First-principles data

Task: estimate the r²SCAN+rVV10 result for the europium gallium telluride EuGa2Te4 (Cccm).
Answer: elastic constant (C11) 74.9 GPa, elastic constant (C12) 17.3 GPa, elastic constant (C13) 15.3 GPa, elastic constant (C22) 54.8 GPa, elastic constant (C23) 11.7 GPa and elastic constant (C33) 56.2 GPa

Task: estimate the r²SCAN+rVV10 result for the copper manganese telluride CuMn2Te4 (Fd-3m).
Answer: elastic constant (C11) 78.8 GPa, elastic constant (C12) 47.5 GPa and elastic constant (C44) 21.2 GPa

Task: estimate the r²SCAN result for the calcium niobium nitride Ca3NbN3 (Cmcm).
Answer: elastic constant (C44) 55.2 GPa, elastic constant (C55) 54.2 GPa and elastic constant (C66) 61.1 GPa

Q: What does r²SCAN give for MnAl2SeS3 (P1)?
A: The elastic constant (C44) is 35.3 GPa, the elastic constant (C55) is 35.7 GPa, the elastic constant (C66) is 29.9 GPa, the elastic constant (C14) is 0.6 GPa, the elastic constant (C15) is -2.5 GPa and the elastic constant (C16) is 3.5 GPa.

Task: estimate the r²SCAN+rVV10 result for F2O3Te2 (P-1).
Answer: elastic constant (C44) 27.0 GPa, elastic constant (C55) 27.7 GPa, elastic constant (C66) 33.3 GPa, elastic constant (C14) -3.4 GPa, elastic constant (C15) -5.7 GPa and elastic constant (C16) 5.1 GPa

Task: estimate the r²SCAN+rVV10 result for C12H32Br2CoO10 (P-1).
Answer: elastic constant (C11) 29.0 GPa, elastic constant (C12) 8.3 GPa, elastic constant (C13) 12.0 GPa, elastic constant (C22) 26.6 GPa, elastic constant (C23) 9.0 GPa and elastic constant (C33) 27.6 GPa

Q: What does r²SCAN give for the Sm-Rh compound Sm3Rh (Pnma)?
A: The elastic constant (C11) is 90.4 GPa, the elastic constant (C12) is 36.3 GPa, the elastic constant (C13) is 39.9 GPa, the elastic constant (C22) is 68.6 GPa, the elastic constant (C23) is 36.1 GPa and the elastic constant (C33) is 71.4 GPa.

Q: What does r²SCAN give for the yttrium nickel platinum phosphide Y2Ni3PtP4 (P-4m2)?
A: The elastic constant (C11) is 220 GPa, the elastic constant (C12) is 115 GPa, the elastic constant (C13) is 120 GPa, the elastic constant (C33) is 265 GPa, the elastic constant (C44) is 75.5 GPa and the elastic constant (C66) is 41.5 GPa.

Task: estimate the r²SCAN result for lithium monosilicide (I4_1/a).
Answer: elastic constant (C11) 111 GPa, elastic constant (C12) 20.2 GPa, elastic constant (C13) 39.0 GPa, elastic constant (C33) 84.2 GPa, elastic constant (C44) 50.5 GPa and elastic constant (C66) 41.1 GPa

Task: estimate the r²SCAN result for the strontium rhodium iridium boride Sr2Rh3Ir2B4 (Fmmm).
Answer: elastic constant (C11) 374 GPa, elastic constant (C12) 87.9 GPa, elastic constant (C13) 95.8 GPa, elastic constant (C22) 243 GPa, elastic constant (C23) 115 GPa and elastic constant (C33) 367 GPa

Task: estimate the r²SCAN result for the barium aluminum antimonide Ba5Al5Sb (P-6m2).
Answer: elastic constant (C11) 62.8 GPa, elastic constant (C12) 16.4 GPa, elastic constant (C13) 15.0 GPa, elastic constant (C33) 67.6 GPa and elastic constant (C44) 17.4 GPa

Q: What does r²SCAN give for lithium metaarsenate (C2/c)?
A: The elastic constant (C46) is 6.9 GPa.

Task: estimate the r²SCAN+rVV10 result for C11H24BrNO2 (P-1).
Answer: elastic constant (C24) 0.1 GPa, elastic constant (C25) -1.1 GPa, elastic constant (C26) 1.9 GPa, elastic constant (C34) 1.5 GPa, elastic constant (C35) 3.4 GPa and elastic constant (C36) 0.9 GPa

Q: What does r²SCAN give for La6InSi2 (Immm)?
A: The elastic constant (C11) is 68.2 GPa, the elastic constant (C12) is 22.7 GPa, the elastic constant (C13) is 32.1 GPa, the elastic constant (C22) is 72.2 GPa, the elastic constant (C23) is 30.0 GPa and the elastic constant (C33) is 64.4 GPa.

Task: estimate the r²SCAN result for the zirconium tantalum aluminum carbide ZrTa2AlC2 (P6_3/mmc).
Answer: elastic constant (C11) 403 GPa, elastic constant (C12) 107 GPa, elastic constant (C13) 126 GPa, elastic constant (C33) 358 GPa and elastic constant (C44) 166 GPa

Q: What does r²SCAN give for the scandium manganese silicide Sc2MnSi (Amm2)?
A: The elastic constant (C44) is 35.5 GPa, the elastic constant (C55) is 68.8 GPa and the elastic constant (C66) is 82.6 GPa.

Q: What does r²SCAN give for La4Ag2N (C2/m)?
A: The elastic constant (C44) is 28.5 GPa, the elastic constant (C55) is 22.5 GPa, the elastic constant (C66) is 12.6 GPa, the elastic constant (C15) is 2.4 GPa, the elastic constant (C25) is -5.0 GPa and the elastic constant (C35) is -1.2 GPa.

Task: estimate the r²SCAN result for CuO8P2Ti (P2_1/m).
Answer: elastic constant (C44) 44.3 GPa, elastic constant (C55) 39.3 GPa, elastic constant (C66) 18.3 GPa, elastic constant (C15) 6.8 GPa, elastic constant (C25) -3.7 GPa and elastic constant (C35) 21.5 GPa

Q: What does r²SCAN give for the Ni-Ga-Al compound Ni2GaAl (P4/mmm)?
A: The elastic constant (C11) is 216 GPa, the elastic constant (C12) is 160 GPa, the elastic constant (C13) is 158 GPa, the elastic constant (C33) is 220 GPa, the elastic constant (C44) is 118 GPa and the elastic constant (C66) is 120 GPa.

Task: estimate the r²SCAN result for the Zr-Ru compound Zr4Ru (I4/m).
Answer: elastic constant (C11) 172 GPa, elastic constant (C12) 87.0 GPa, elastic constant (C13) 74.7 GPa, elastic constant (C33) 206 GPa, elastic constant (C44) 48.1 GPa and elastic constant (C66) 50.0 GPa

Q: What does r²SCAN give for the Zr-Ni-Sn compound ZrNi9Sn2 (P4/mmm)?
A: The elastic constant (C11) is 272 GPa, the elastic constant (C12) is 141 GPa, the elastic constant (C13) is 146 GPa, the elastic constant (C33) is 267 GPa, the elastic constant (C44) is 112 GPa and the elastic constant (C66) is 106 GPa.

Q: What does r²SCAN+rVV10 give for C10H12ClNO3 (P2_1)?
A: The elastic constant (C44) is 9.3 GPa, the elastic constant (C55) is 14.5 GPa, the elastic constant (C66) is 6.1 GPa, the elastic constant (C15) is 5.5 GPa, the elastic constant (C25) is -1.7 GPa and the elastic constant (C35) is 10.9 GPa.

Q: What does r²SCAN give for Ca2AgCuF8 (P-1)?
A: The elastic constant (C44) is 36.9 GPa, the elastic constant (C55) is 42.2 GPa, the elastic constant (C66) is 32.0 GPa, the elastic constant (C14) is -1.5 GPa, the elastic constant (C15) is -2.5 GPa and the elastic constant (C16) is -1.4 GPa.

Q: What does r²SCAN+rVV10 give for C16H18O3 (P2_1)?
A: The elastic constant (C11) is 22.7 GPa, the elastic constant (C12) is 11.4 GPa, the elastic constant (C13) is 13.9 GPa, the elastic constant (C22) is 21.5 GPa, the elastic constant (C23) is 8.8 GPa and the elastic constant (C33) is 24.9 GPa.

Task: estimate the r²SCAN+rVV10 result for the aluminum telluride AlTe2 (C2/m) (remark: elastically unstable).
Answer: elastic constant (C44) 6.1 GPa, elastic constant (C55) 17.7 GPa, elastic constant (C66) -5.4 GPa, elastic constant (C15) -0.5 GPa, elastic constant (C25) 4.4 GPa and elastic constant (C35) -0.3 GPa

Task: estimate the r²SCAN result for the Ca-Ag-Ga compound Ca8AgGa2 (C2/m).
Answer: elastic constant (C46) 2.1 GPa

Task: estimate the r²SCAN result for the Sr-Ga-Sn compound Sr8Ga2Sn (C2/m).
Answer: elastic constant (C44) 18.2 GPa, elastic constant (C55) 5.5 GPa, elastic constant (C66) 18.3 GPa, elastic constant (C15) -4.9 GPa, elastic constant (C25) -0.4 GPa and elastic constant (C35) -2.3 GPa

Q: What does r²SCAN give for the samarium chromium carbide Sm2Cr2C3 (C2/m)?
A: The elastic constant (C11) is 233 GPa, the elastic constant (C12) is 93.9 GPa, the elastic constant (C13) is 98.0 GPa, the elastic constant (C22) is 219 GPa, the elastic constant (C23) is 106 GPa and the elastic constant (C33) is 263 GPa.

Q: What does r²SCAN+rVV10 give for the strontium indium phosphide Sr3InP3 (Cmce)?
A: The elastic constant (C11) is 79.1 GPa, the elastic constant (C12) is 40.2 GPa, the elastic constant (C13) is 26.9 GPa, the elastic constant (C22) is 58.4 GPa, the elastic constant (C23) is 44.2 GPa and the elastic constant (C33) is 91.3 GPa.

Q: What does r²SCAN+rVV10 give for beta-thallium tellurite?
A: The elastic constant (C11) is 47.6 GPa, the elastic constant (C12) is 24.9 GPa, the elastic constant (C13) is 11.7 GPa, the elastic constant (C22) is 40.6 GPa, the elastic constant (C23) is 21.4 GPa and the elastic constant (C33) is 35.9 GPa.

Task: estimate the r²SCAN result for the titanium aluminum nitride Ti2AlN (P6_3/mmc).
Answer: elastic constant (C11) 339 GPa, elastic constant (C12) 72.3 GPa, elastic constant (C13) 94.3 GPa, elastic constant (C33) 312 GPa and elastic constant (C44) 138 GPa

Task: estimate the r²SCAN+rVV10 result for Y2SbP (R-3m).
Answer: elastic constant (C11) 136 GPa, elastic constant (C12) 38.9 GPa, elastic constant (C13) 54.7 GPa, elastic constant (C33) 130 GPa, elastic constant (C44) 67.0 GPa and elastic constant (C14) 19.2 GPa